DFT results

crystal	space group	case	functional	remark	result	observed
SrCuGe	P-6m2, #187	-	r²SCAN	-	volume per atom 23.3 A^3/atom	-
NbOF3	Fmmm	-	HSE06	-	calculated direct gap Eg^dir 4.75 eV	-
LiCuSi	P-3m1	-	r²SCAN	-	E_f -0.09 eV per atom	-
LuAgS2	I4_1md, #109	-	r²SCAN	-	shear modulus 28 GPa; E-modulus 74 GPa	-
Na2GeS3	Pnma, #62	-	r²SCAN	-	volume per atom 23.8 A^3/atom	-
NpPt2Ge2	P2_1/c, #14	-	r²SCAN	-	E_f -0.87 eV per atom	-
AlBP2	P3m1, #156	uniaxial strain ∥ [1-100]: -1.5%	PBEsol	-	volume per atom 15.6 A^3/atom	-
SiO2 (ATS topology) at T = 380 K and p = 1 bar	-	-	PBE-D3(BJ)	-	energy relative to quartz 10.2 kJ/mol per T	-
L12 ScAl3	Pm-3m	-	PBEsol	without LO-TO splitting	highest optical phonon frequency at Γ 338 cm^-1	-
AgOsO3	R-3c, #167	-	r²SCAN	-	crystallographic density Dx 10.18 g/cm3; energy relative to competing phases 100 meV/atom; E_coh 4.65 eV per atom	-
Sc3GaN4	R-3m, #166	in the Sc3InN4 lattice	LDA (VWN)	-	calculated energy gap 0.49 eV	-
BeGeF6	R-3, #148	-	r2SCAN+U	-	magnetic moment 0.00 μB per atom	-
LiNiMnO4	P-1, #2	-	r2SCAN+U	-	largest site-resolved magnetic moment 2.58 μB; volume magnetization μ0M 0.00 T; energy advantage of parallel spin alignment over the best alternative arrangement -27 meV per magnetic atom	-
Ti2CdC MAX phase	-	-	r²SCAN	-	magnetic moment 0.00 μB per atom	-
SbNbO4	Cmmm	-	PBEsol	-	calculated energy gap 0.34 eV	SbNbO4 (Pna21): band gap 3.12 eV (powder)
Mg6Rh4Pt2Al	I4/mmm, #139	-	r²SCAN	-	volume per atom 15.1 A^3/atom	-
NaYMn2O6	Pmc2_1, #26	-	r²SCAN	-	magnetic moment 0.00 μB per atom	-
Ra2AcBiO6	Fm-3m, #225	-	r²SCAN	-	calculated energy gap 2.66 eV	-
CdI	P-3m1, #164	-	r2SCAN+rVV10	-	crystallographic density Dx 5.36 g/cm3; energy relative to competing phases 57 meV/atom; E_coh 1.87 eV per atom	-
CsK2Zn3As3	P6_3/mcm, #193	-	HSE06	-	calculated energy gap 1.16 eV	-
Zr3IrC	Cmcm, #63	-	r²SCAN	-	crystallographic density Dx 9.10 g/cm3; E_coh 7.20 eV per atom; electronic DOS g(EF) 0.77 per eV per atom	-
CsCl-type CaPd	Pm-3m	(111) surface	PBE	-	vacuum work function 3.16 eV	-
HgIn2O4	Fd-3m, #227	-	HSE06	-	calculated direct gap Eg^dir 1.68 eV	-
Ba2PtIrN2	Pmmm, #47	-	r²SCAN	-	magnetic moment 0.00 μB per atom	-